We ran r2SCAN on Zr$_2$NiRu [P4/mmm, #123] and found that its colour CIELAB (L*) is 75, its colour CIELAB (a*) is -1, its colour CIELAB (b*) is 6 and its colour CIELAB (C*) is 6. When ZrPdZn4 [P6/mmm] is calculated with r2SCAN, the colour CIELAB (L*) is 77, the colour CIELAB (a*) is -1, the colour CIELAB (b*) is 6 and the colour CIELAB (C*) is 6. When YIrBi [F-43m, #216] is calculated with r²SCAN+rVV10, the colour CIELAB (L*) is 67, the colour CIELAB (a*) is 8, the colour CIELAB (b*) is -9 and the colour CIELAB (C*) is 12. When BaPtBi [P-6m2, #187] is calculated with r²SCAN+rVV10, the colour CIELAB (L*) is 73, the colour CIELAB (a*) is -3, the colour CIELAB (b*) is 14 and the colour CIELAB (C*) is 15. When Sr2Ag3InSb4 [P-4m2] is calculated with r²SCAN+rVV10, the colour CIELAB (L*) is 74, the colour CIELAB (a*) is -2, the colour CIELAB (b*) is -2 and the colour CIELAB (C*) is 3. When Sc3Pd2Al3Si [P-62m] is calculated with r2SCAN, the colour CIELAB (L*) is 80, the colour CIELAB (a*) is 1, the colour CIELAB (b*) is 4 and the colour CIELAB (C*) is 4. When La$_2$RuZn$_2$ [C2/m, #12] is calculated with r2SCAN, the colour CIELAB (L*) is 80, the colour CIELAB (a*) is 1, the colour CIELAB (b*) is 0.00 and the colour CIELAB (C*) is 1. When La3Cu2AgIn3 [P-62m] is calculated with r2SCAN, the colour CIELAB (L*) is 82, the colour CIELAB (a*) is -2, the colour CIELAB (b*) is 5 and the colour CIELAB (C*) is 5. We ran r2SCAN on TiTaNbRh [F-43m, #216] and found that its colour CIELAB (L*) is 86, its colour CIELAB (a*) is -1, its colour CIELAB (b*) is 4 and its colour CIELAB (C*) is 4. We ran r2SCAN on CuPdSe3 [P21/m] and found that its colour CIELAB (L*) is 82, its colour CIELAB (a*) is -4, its colour CIELAB (b*) is 5 and its colour CIELAB (C*) is 6. When Ag6CrSiO8 [I41/amd, no. 141] is calculated with r2SCAN, the colour CIELAB (L*) is 57, the colour CIELAB (a*) is 6, the colour CIELAB (b*) is -4 and the colour CIELAB (C*) is 7. We ran r2SCAN on La$_2$Rh$_3$IrSi$_4$ [P-4m2, #115] and found that its colour CIELAB (L*) is 73, its colour CIELAB (a*) is 4, its colour CIELAB (b*) is 2 and its colour CIELAB (C*) is 5. When CsOsRhP$_2$ [I-4m2, #119] is calculated with r2SCAN, the colour CIELAB (L*) is 69, the colour CIELAB (a*) is 1, the colour CIELAB (b*) is -1 and the colour CIELAB (C*) is 2. We ran r2SCAN on Sr2PdAl7 [P-4m2] and found that its colour CIELAB (L*) is 81, its colour CIELAB (a*) is 0.00, its colour CIELAB (b*) is -1 and its colour CIELAB (C*) is 1. When Ca8AgGa2 [C2/m] is calculated with r2SCAN, the colour CIELAB (L*) is 79, the colour CIELAB (a*) is -1, the colour CIELAB (b*) is -2 and the colour CIELAB (C*) is 2. When Hf$_2$FeNi [P4/mmm, #123] is calculated with r2SCAN, the colour CIELAB (L*) is 74, the colour CIELAB (a*) is -3, the colour CIELAB (b*) is 4 and the colour CIELAB (C*) is 5. We ran r2SCAN on MnGa2Al6 [P-62m] and found that its colour CIELAB (L*) is 89, its colour CIELAB (a*) is 0.00, its colour CIELAB (b*) is -3 and its colour CIELAB (C*) is 3. When Y3Au2Al4 [C2/m] is calculated with r2SCAN, the colour CIELAB (L*) is 76, the colour CIELAB (a*) is 4, the colour CIELAB (b*) is 4 and the colour CIELAB (C*) is 6. We ran r2SCAN on Ni12GaAs3 [P4/mmm] and found that its colour CIELAB (L*) is 85, its colour CIELAB (a*) is -1, its colour CIELAB (b*) is 10 and its colour CIELAB (C*) is 10. We ran r2SCAN on SrYNi2As2 [P-3m1] and found that its colour CIELAB (L*) is 72, its colour CIELAB (a*) is -6, its colour CIELAB (b*) is 19 and its colour CIELAB (C*) is 20. We ran r2SCAN on CaMg$_2$Cu$_2$Ge$_2$ [R-3m, #166] and found that its colour CIELAB (L*) is 73, its colour CIELAB (a*) is 2, its colour CIELAB (b*) is -8 and its colour CIELAB (C*) is 8. When Ca$_4$Mg$_3$Cu$_2$ [C2/m, #12] is calculated with r2SCAN, the colour CIELAB (L*) is 87, the colour CIELAB (a*) is 1, the colour CIELAB (b*) is 6 and the colour CIELAB (C*) is 6. We ran r2SCAN on Ag$_3$In$_5$ [P6$_3$/mcm, #193] and found that its colour CIELAB (L*) is 94, its colour CIELAB (a*) is 0.00, its colour CIELAB (b*) is 0.00 and its colour CIELAB (C*) is 0.00. We ran r2SCAN on Mn$_2$CoSi [I4/mmm, #139] and found that its colour CIELAB (L*) is 74, its colour CIELAB (a*) is 3, its colour CIELAB (b*) is -1 and its colour CIELAB (C*) is 3. We ran r2SCAN on Mg$_6$ZnIn$_5$ [P2/m, #10] and found that its colour CIELAB (L*) is 93, its colour CIELAB (a*) is -2 and its colour CIELAB (C*) is 2. We ran r2SCAN on half-Heusler MgPdSb and found that its colour CIELAB (L*) is 51, its colour CIELAB (a*) is 58, its colour CIELAB (b*) is -10 and its colour CIELAB (C*) is 59. We ran r2SCAN on NbCoNiRh [Pmmm] and found that its colour CIELAB (L*) is 85, its colour CIELAB (a*) is 0.00, its colour CIELAB (b*) is -1 and its colour CIELAB (C*) is 1. When Ti$_2$GaSi [Amm2, #38] is calculated with r2SCAN, the colour CIELAB (L*) is 76, the colour CIELAB (a*) is 3, the colour CIELAB (b*) is 2 and the colour CIELAB (C*) is 4. We ran r2SCAN on ZrTi$_3$In$_2$N$_2$ [P3m1, #156] and found that its colour CIELAB (L*) is 78, its colour CIELAB (a*) is 0.00, its colour CIELAB (b*) is 4 and its colour CIELAB (C*) is 4. We ran r2SCAN on YMg2CBi [P4/mmm] and found that its colour CIELAB (L*) is 75, its colour CIELAB (a*) is -2, its colour CIELAB (b*) is 0.00 and its colour CIELAB (C*) is 2. We ran r2SCAN on ScCoRuAl [F-43m, #216] and found that its colour CIELAB (L*) is 73, its colour CIELAB (a*) is -1, its colour CIELAB (b*) is 5 and its colour CIELAB (C*) is 5. When CrFeCo$_2$ [P4/mmm, #123] is calculated with r2SCAN, the colour CIELAB (L*) is 85, the colour CIELAB (a*) is -2, the colour CIELAB (b*) is -2 and the colour CIELAB (C*) is 3.